Computed values

## MgNbFe2 (space group Fm-3m, #225)
PBEsol results
unit cell volume (Z = 4): 211.4 Å³

## Ti2Au5As2 (space group P-1, #2)
r2SCAN+rVV10 results
conventional cell volume: 1257 Å³
number of formula units Z: 8

## quadruple perovskite YMn3Al4O12
r2SCAN+U results
volume of the unit cell: 369.2 Å³
number of formula units Z: 2
volume per atom: 9.230 Å³

## Ba2HfPbO6 (space group P4/mmm, #123)
r²SCAN results
unit cell volume: 151.2 Å³
number of atoms in the cell: 10
volume per atom: 15.12 Å³

## zinc-blende CdSe (space group F-43m, #216)
PBEsol results
volume of the conventional unit cell (Z = 4): 225.9 Å³
volume per atom: 28.23 Å³

## In2GaAsSb2 (space group P3m1, #156)
PBE results
unit cell volume: 190.8 Å³
number of atoms in the cell: 6

## CdZnTe2 (space group Pmc21)
PET-MAD-S 1.6 (machine-learned potential) results
cell volume: 253.7 Å³
number of atoms in the cell: 8

## normal spinel CuGa2O4
r²SCAN results
unit-cell volume (Z = 8): 576.1 Å³

## Mg3CdTe4 (space group Pm-3m, #221)
PBEsol+SOC results
conventional cell volume: 209.5 Å³
number of atoms in the cell: 8
volume per atom: 26.18 Å³

## Cu2ZnIn2Se5 (space group Cm, #8)
r²SCAN results
cell volume: 484.3 Å³
number of formula units Z: 2
volume per atom: 24.22 Å³

## TaTi2MoCo2 (space group Fmm2)
r²SCAN results
volume of the conventional unit cell: 346.7 Å³
number of atoms in the cell: 24

## WMo3S2Se6 (space group P3m1)
rVV10 results
volume of the unit cell: 247.4 Å³
number of formula units Z: 1